Simulation summary

Pd3Cs2Si3 (P-62m) by PBEsol -> volume of the unit cell 219.8 Å³, number of formula units Z 1
CaBa2F6 (I4/mmm) by PBEsol -> volume of the unit cell 300.5 Å³, number of atoms in the cell 18, volume per atom 16.69 Å³
ZrTeS2 (Pm) by rev-vdW-DF2 -> volume of the unit cell (Z = 2) 188.4 Å³
ZrVAs (I4/mmm) by r2SCAN -> volume of the unit cell (Z = 4) 201.8 Å³
PbZrMg2O6 (R3) by PBEsol -> volume of the unit cell (hexagonal axes, Z = 3) 352.7 Å³
Pb4CdS2Se3 (R3m) by PBEsol -> volume of the unit cell (hexagonal axes, 30 atoms) 779.7 Å³
LiAgTe (F-43m) by PBEsol -> volume of the unit cell (Z = 4) 275.0 Å³
CoRuO2(BO3) (P-1) by r2SCAN+U -> volume of the unit cell 153.9 Å³, number of atoms in the cell 16, volume per atom 9.620 Å³
AlPt3La2Si4 (P-4m2) by r2SCAN -> volume of the unit cell 184.0 Å³, number of formula units Z 1
Y2AlIn5 (I4/mmm) by PBE -> volume of the unit cell 387.8 Å³, number of formula units Z 2
ZnHgSSe (P3m1) by LDA -> volume of the unit cell 185.4 Å³, number of formula units Z 2, volume per atom 23.17 Å³
CoIrSi4 (R-3m) by MACE-MPA-0 (machine-learned potential) -> volume of the unit cell (hexagonal axes) 256.8 Å³, number of atoms in the cell 18
zirconium monotelluride (P-6m2) by r2SCAN -> volume of the unit cell (Z = 1) 48.70 Å³, volume per atom 24.35 Å³
AlBeFeNb (F-43m) by r2SCAN -> volume of the unit cell 199.0 Å³, number of atoms in the cell 16
ScAu3 (Pmmn) by r2SCAN -> volume of the unit cell 144.0 Å³, number of formula units Z 2
Mo2SSeTe2 (C2/m) by HSE06+D3 -> volume of the unit cell 521.3 Å³, number of formula units Z 4, volume per atom 21.72 Å³
BaInAs (P63/mmc) by PBEsol -> volume of the unit cell 183.7 Å³, number of atoms in the cell 6
Rh10ScZr (C2/m) by r2SCAN+SOC -> volume of the unit cell 351.0 Å³, number of atoms in the cell 24
Sn3GaSr3 (C2/m) by r2SCAN -> volume of the unit cell (Z = 4) 885.6 Å³, volume per atom 31.63 Å³
Nb2Hf3O10 (R-3m) by PET-OMat-S (machine-learned potential) -> volume of the unit cell (hexagonal axes, 45 atoms) 486.1 Å³, volume per atom 10.80 Å³
ruthenium (Fm-3m) by PBE -> volume of the unit cell 54.91 Å³, number of atoms in the cell 4, volume per atom 13.73 Å³
SnAs (P63/mmc) by rMS-RPBEl -> volume of the unit cell 116.0 Å³, number of atoms in the cell 4
B2 ruthenium monosilicide by PET-OMAD-S (machine-learned potential) -> volume of the unit cell (Z = 1) 24.61 Å³, volume per atom 12.30 Å³
Zr2CoNiSb2 (I-42d) by MACE-MPA-0 (machine-learned potential) -> volume of the unit cell 450.4 Å³, number of formula units Z 4
NiPtRu2Ge4 (Pm) by MACE-MPA-0 (machine-learned potential) -> volume of the unit cell 244.6 Å³, number of formula units Z 2
NbAl (P21/m) by SCAN+rVV10 -> volume of the unit cell 66.17 Å³, number of formula units Z 2, volume per atom 16.54 Å³
Ni2CoSc3 (P4/mmm) by r2SCAN (remark: doubtful) -> volume of the unit cell 93.72 Å³, number of formula units Z 1, volume per atom 15.62 Å³
Ti5C3P2 (R-3m) by r2SCAN -> volume of the unit cell (hexagonal axes) 362.7 Å³, number of formula units Z 3
Cu2Y2O5 (C2/m) by r2SCAN -> volume of the unit cell 218.3 Å³, number of atoms in the cell 18
galena (lead sulfide) (Fm-3m) by r2SCAN -> volume of the unit cell 213.3 Å³, number of formula units Z 4
Mg3Zr4 (P63/m) by PBEsol -> volume of the unit cell (Z = 2) 307.9 Å³, volume per atom 21.99 Å³
CuAg2F4 (P2_1/c) by PBE -> volume of the unit cell (14 atoms) 207.3 Å³, volume per atom 14.81 Å³